{"formula": "ZrTi2N4", "sg": "Fd-3m", "xc": "r²SCAN", "calculated VBM–CBM gap [eV]": 0.5}
{"formula": "FeCoAs", "sg": "P-62m", "xc": "r²SCAN", "calculated VBM–CBM gap [eV]": 0.0}
{"formula": "Tm8Te", "sg": "P-62m", "xc": "r²SCAN", "remark": "4f levels left out", "calculated VBM–CBM gap [eV]": 0.0}
{"formula": "ScPtNS", "sg": "P4/mmm", "xc": "mBEEF", "calculated VBM–CBM gap [eV]": 0.0}
{"formula": "SiTeSe", "sg": "P21/c", "xc": "HSE06 with spin-orbit coupling", "calculated VBM–CBM gap [eV]": 2.0}
{"formula": "Mn2RhSe4", "sg": "C2/m", "case": "spin spiral with a rotation angle of 120°", "xc": "HSE", "calculated VBM–CBM gap [eV]": 0.0}
{"formula": "GaSn3C3N", "sg": "Pm", "xc": "B3PW91", "calculated VBM–CBM gap [eV]": 1.7}
{"formula": "Mg3Au2Ag3", "sg": "P-62m", "xc": "HSE", "calculated VBM–CBM gap [eV]": 0.0}
{"formula": "rutile TiO2", "case": "at the r²SCAN equilibrium geometry", "xc": "r2SCAN0", "calculated VBM–CBM gap [eV]": 4.4, "expt.": "band gap 3.03 eV (rutile)"}
{"formula": "BeZn3SeTe3", "sg": "Cm", "xc": "DD-PBE0", "calculated VBM–CBM gap [eV]": 1.9}
{"formula": "Ba2Pd2Sn", "sg": "C2/c", "xc": "HSE", "calculated VBM–CBM gap [eV]": 0.0}
{"formula": "MgBeGe2P4", "sg": "I-4", "case": "-2% equibiaxial strain in (110)", "xc": "SCAN0", "calculated VBM–CBM gap [eV]": 2.5}
{"formula": "CuCdInS3", "sg": "Cm", "xc": "HSE", "calculated VBM–CBM gap [eV]": 1.1}
{"formula": "HfTiBr6", "sg": "P-31m", "case": "+1.5% biaxial strain in the (11-20) plane", "xc": "rev-vdW-DF2", "calculated VBM–CBM gap [eV]": 0.0}
{"formula": "Y2ZnAlC", "sg": "P4/mmm", "xc": "WC", "calculated VBM–CBM gap [eV]": 0.0}
{"formula": "HfNb2C2", "sg": "Immm", "xc": "HSEsol+SOC", "calculated VBM–CBM gap [eV]": 0.0}
{"formula": "GaB4As2P2Sb", "sg": "P1", "xc": "DSH", "calculated VBM–CBM gap [eV]": 1.5}
{"formula": "In4BiSb3S8", "sg": "R-3m", "xc": "r²SCAN", "calculated VBM–CBM gap [eV]": 0.0}
{"formula": "Pt2ZrIn", "sg": "Pmmn", "xc": "r²SCAN", "calculated VBM–CBM gap [eV]": 0.0}
{"formula": "NiPd3Pt4", "sg": "C2/m", "xc": "r²SCAN", "calculated VBM–CBM gap [eV]": 0.0}
{"formula": "HgSb2SeSCl2", "sg": "Cm", "case": "+1% biaxial strain in the (100) plane", "xc": "r²SCAN", "remark": "doubtful: two programs disagree under PBEsol", "calculated VBM–CBM gap [eV]": 1.3}
{"formula": "YZnPS", "sg": "R-3m", "xc": "TASK", "calculated VBM–CBM gap [eV]": 1.9}
{"formula": "ordered Cd0.2Hg0.8S", "sg": "I-4", "xc": "r2SCAN+D3(BJ)", "remark": "doubtful: the gap is so narrow that the bands may be crossed or inverted", "calculated VBM–CBM gap [eV]": 0.1}
{"formula": "Sr2Pr2NiCrO8", "sg": "Amm2", "xc": "HSE", "remark": "4f levels left out", "calculated VBM–CBM gap [eV]": 1.8}